DFT results

At the r2SCAN level, SrCu6Si2 (P4/mmm) shows an interband imaginary permittivity ε″ at 3 eV of 9.1 and an interband imaginary permittivity ε″ at 5 eV of 6.3.